Computed values

NiTa2B2 (space group No. 71) / DFT (r2SCAN) / convex hull distance ΔE_hull: 29 meV/atom / atomization energy per atom: 7.32 eV atom⁻¹ / D(E_F): 0.42 per eV per atom / bare electronic specific heat coefficient γ: 4.95 mJ/(mol K²) / mass per unit volume: 13.36 g/cc / energy of formation including the spin-orbit interaction: -0.726 eV atom⁻¹
CuSrBa2 (space group No. 63) / r²SCAN+rVV10 / convex hull distance ΔE_hull: 85 meV/atom / atomization energy per atom: 2.58 eV atom⁻¹ / D(E_F): 0.93 per eV per atom / bare electronic specific heat coefficient γ: 8.76 mJ/(mol K²) / mass per unit volume: 4.00 g/cc